When α-iron disilicide is calculated with r²SCAN, the ρλ figure of merit along the worst transport axis is 34.2 ×10⁻¹⁶ Ω m² and the spin polarization of the current is 6 %.